Computed values

| Crystal | Space group | Method | Remark | Result |
|---|---|---|---|---|
| parkerite-type Pd3Bi2Se2 | - | HSE06 + spin-orbit coupling | - | intrinsic Seebeck coefficient along the direction of highest electrical conductivity at room temperature -4 μV/K; intrinsic Seebeck coefficient along the direction of highest electrical conductivity at 600 K -8 μV/K; intrinsic Seebeck coefficient along the direction of highest electrical conductivity at 900 K -11 μV/K; undoped Seebeck coefficient along the second-best conducting direction at room temperature -7 μV/K; undoped Seebeck coefficient along the second-best conducting direction at 600 K -11 μV/K; undoped Seebeck coefficient along the second-best conducting direction at 900 K -15 μV/K |
| Ba3Sb2P | P-62m, No. 189 | HSE06 + spin-orbit coupling | - | thermopower S (undoped, a direction, 300 K) 466 μV/K; thermopower S (undoped, a direction, 600 K) 353 μV/K; thermopower S (undoped, a direction, 900 K) 277 μV/K; intrinsic c-axis thermopower at room temperature -845 μV/K; intrinsic c-axis thermopower at 600 K -535 μV/K; intrinsic c-axis thermopower at 900 K -424 μV/K |
| rutile platinum dioxide | - | HSE06 + spin-orbit coupling | - | thermopower S (undoped, a direction, 600 K) -402 μV/K; thermopower S (undoped, a direction, 900 K) -302 μV/K; intrinsic c-axis thermopower at 600 K -341 μV/K; intrinsic c-axis thermopower at 900 K -252 μV/K |
| Ag2HgGeTe4 | I-4 | HSE06 + spin-orbit coupling | - | thermopower S (undoped, a direction, 300 K) -431 μV/K; thermopower S (undoped, a direction, 600 K) -209 μV/K; thermopower S (undoped, a direction, 900 K) -137 μV/K; intrinsic c-axis thermopower at room temperature -412 μV/K; intrinsic c-axis thermopower at 600 K -197 μV/K; intrinsic c-axis thermopower at 900 K -106 μV/K |
| AlSiTe3 | P-31m, No. 162 | HSE06 + spin-orbit coupling | - | intrinsic Seebeck coefficient at 900 K -260 μV/K |
| MgGa2Te4 | I-4 | HSE06 + spin-orbit coupling | - | intrinsic Seebeck coefficient at 900 K -164 μV/K |
| Ba2TiSe3S | Immm, No. 71 | r2SCAN + spin-orbit coupling | The undoped crystal's own electrons and holes change the coefficient by 10 μV/K or more up to 10²⁰ per cm³ at 300 K, up to 10²⁰ at 600 K and up to 10²¹ at 900 K, and the second set's often at heavier doping and lower temperature too. Those values, of which some even have their sign reversed, hang on the gap, and on giving electrons and holes the same relaxation time. r2SCAN usually makes a gap too narrow. HSE06 gives these bands a gap of 0.36 eV | intrinsic Seebeck coefficient at room temperature -51 μV/K; intrinsic Seebeck coefficient at 600 K -27 μV/K; intrinsic Seebeck coefficient at 900 K -20 μV/K |
| NiP (nickel monophosphide) | Pbca, No. 61 | HSE06 + spin-orbit coupling | - | thermopower S (undoped, a direction, 300 K) -9 μV/K; thermopower S (undoped, a direction, 600 K) -22 μV/K; thermopower S (undoped, a direction, 900 K) -35 μV/K; thermopower S (undoped, b direction, 300 K) -2 μV/K; thermopower S (undoped, b direction, 600 K) -1 μV/K; thermopower S (undoped, b direction, 900 K) 4 μV/K |